Computed values

## tetragonal AlBN<sub>2</sub> (space group P-4m2)
PET-OMAD-S (machine-learned potential) results
stiffness matrix element C44: 189.8 GPa
Hill-averaged Poisson ratio: 0.238
Vickers hardness predicted by an empirical model: 25.01 GPa
longitudinal wave velocity of the polycrystalline aggregate: 11.93 km/s
aggregate shear-wave velocity V<sub>S</sub>: 6.992 km/s
Θ<sub>D</sub> (elastic): 1151 K